Calculated properties

formula	space group	method	result
Fe2Y2C3	C2/m, No. 12	DFT (r2SCAN)	mean Bader basin volume V_Bader of Y 14.4 Å³; mean Bader basin volume V_Bader of Fe 11.3 Å³; mean Bader basin volume V_Bader of C 13.6 Å³
AgCaGe	Pnma, No. 62	DFT (r2SCAN)	mean Bader basin volume V_Bader of Ca 14.1 Å³; mean Bader basin volume V_Bader of Ag 24.5 Å³; mean Bader basin volume V_Bader of Ge 25.8 Å³
SnNb3Ti4	P4/mmm, No. 123	DFT (r2SCAN)	mean Bader basin volume V_Bader of Ti 12.5 Å³; mean Bader basin volume V_Bader of Nb 22.1 Å³; mean Bader basin volume V_Bader of Sn 26.3 Å³
BaCu6Te6Se	P2	DFT (r2SCAN)	mean Bader basin volume V_Bader of Ba 27.4 Å³; mean Bader basin volume V_Bader of Cu 14.8 Å³; mean Bader basin volume V_Bader of Te 33.5 Å³; mean Bader basin volume V_Bader of Se 23.4 Å³